Calculated properties

Within DFT-PBE, Pd2ScY in Fm-3m is found to have a unit-cell volume (Z = 4) of 320.6 Å³ and a volume per atom of 20.04 Å³.
Within DFT-PBEsol, Ba4Mg3Zn in P4/mmm is found to have a unit-cell volume of 296.9 Å³ and a number of formula units Z of 1.
Within DFT-PBEsol, CoGe in P6/mmm is found to have a unit-cell volume of 80.10 Å³, a number of atoms in the cell of 6 and a volume per atom of 13.35 Å³.
Within DFT (LDA), AlB3P4 in P-6m2 is found to have a unit-cell volume (Z = 1) of 140.5 Å³ and a volume per atom of 17.56 Å³.
BiSb3S2Se2Te2 in Pm was studied in HSE06+D3, where its unit-cell volume equals 286.2 Å³, its number of atoms in the cell equals 10 and its volume per atom equals 28.62 Å³.
SnAu2SrS4 in I222 was studied in BEEF-vdW, where its unit-cell volume (16 atoms) equals 439.6 Å³ and its volume per atom equals 27.48 Å³.
Within DFT-r2SCAN, Ag2AuSb in P-6m2 is found to have a unit-cell volume (4 atoms) of 80.13 Å³.
Within MACE-MPA-0 (machine-learned potential), Al3Sc2Ge in R-3m is found to have a unit-cell volume (hexagonal axes, 18 atoms) of 324.9 Å³.
SrIrInSn in R3m was studied in DFT-r2SCAN, where its unit-cell volume (hexagonal axes) equals 313.4 Å³ and its number of atoms in the cell equals 12.
Within BLYP, TmPt3 in Pm-3m is found to have a unit-cell volume (4 atoms) of 72.56 Å³ and a volume per atom of 18.14 Å³.
WSiC2 in Pmn2_1 was studied in PET-OMAD-S (machine-learned potential), where its unit-cell volume equals 92.01 Å³ and its number of atoms in the cell equals 8.
Within DFT-r2SCAN, Hf6C4P in Cmcm is found to have a unit-cell volume of 623.9 Å³, a number of formula units Z of 4 and a volume per atom of 14.18 Å³.
Within DFT-r2SCAN, GaIn3N2As2 in Cmm2 is found to have a unit-cell volume (16 atoms) of 319.7 Å³.
VTaN2 in P31m was studied in PET-OMAD-S (machine-learned potential), where its unit-cell volume equals 122.6 Å³ and its number of atoms in the cell equals 12.
LaSe2 in P4/nmm was studied in PET-OMat-S (machine-learned potential), where its unit-cell volume equals 155.7 Å³ and its number of formula units Z equals 2.
Within PBE+D3(BJ), MoWS2Se2 in Cm is found to have a unit-cell volume of 445.6 Å³ and a number of formula units Z of 4.
Within rigid-ion Morse (force field), TiAl2SrO6 in R32 is found to have a unit-cell volume (hexagonal axes, Z = 3) of 317.1 Å³.
MgFeCl6 in R-3 was studied in DFT-r2SCAN, where its unit-cell volume (hexagonal axes) equals 520.7 Å³ and its number of formula units Z equals 3.
Within DFT-PBEsol, Hf5O4N in R-3m is found to have a unit-cell volume (hexagonal axes, Z = 3) of 343.8 Å³ and a volume per atom of 11.46 Å³.
Within DFT-r2SCAN, NbCaO3 in P-1 is found to have a unit-cell volume (Z = 2) of 130.4 Å³.
Ba2Bi2O in Pccm was studied in DFT-r2SCAN, where its unit-cell volume (Z = 2) equals 382.9 Å³.
Within DFT-r2SCAN, ScYSe2 in R3m is found to have a unit-cell volume (hexagonal axes, Z = 3) of 267.5 Å³.
Within DFT-r2SCAN, Ni12Mn3Sb in Im-3m is found to have a unit-cell volume of 369.3 Å³ and a number of atoms in the cell of 32.
Within DFT-HSE06, GaCa3N3 in P6_3/m is found to have a unit-cell volume (Z = 2) of 224.3 Å³.
Within HSE06+D3, SbSBr in Pnma is found to have a unit-cell volume of 302.8 Å³, a number of formula units Z of 4 and a volume per atom of 25.23 Å³.
Within rVV10, TiSn2Se6 in C2/m is found to have a unit-cell volume (Z = 2) of 462.7 Å³.
Within EAM (force field), hcp Co in P6_3/mmc is found to have a unit-cell volume of 22.28 Å³ and a number of atoms in the cell of 2.
Within PET-OMAD-S (machine-learned potential), LiO in P-62m is found to have a unit-cell volume of 97.12 Å³ and a number of atoms in the cell of 12.
Within DFT (LDA), ScYN2 in P4/mmm is found to have a unit-cell volume (4 atoms) of 50.35 Å³ and a volume per atom of 12.59 Å³.
Within r²SCAN+rVV10, CrSbTe in Pca2_1 is found to have a unit-cell volume of 292.1 Å³ and a number of atoms in the cell of 12.
Within DFT (LDA), AuCaAs in Amm2 is found to have a unit-cell volume (Z = 2) of 129.6 Å³ and a volume per atom of 21.60 Å³.
Within DFT-r2SCAN, Mn2Co3Ge in P-3m1 is found to have a unit-cell volume of 137.8 Å³, a number of atoms in the cell of 12 and a volume per atom of 11.48 Å³.